Calculated properties

We ran r2SCAN on BeHgMgTe3 in Imm2 and found that its lowest optical phonon frequency at Γ (imaginary shown as negative) is 26.72 cm-1.
When Ag2HgGeS4 in I-42m is calculated with HSE12, the average volume per atom is 23.3 Å3/atom.
We ran r2SCAN on MoCoAl5 in P4/mmm and found that its E_f is -0.27 eV/atom.
When LaPdMnGe2 in I-4m2 (120° magnetic spiral) is calculated with PBEsol (remark: doubtful), the energy difference ΔE with respect to the FM-initialised solution is 18.30 meV per Mn atom.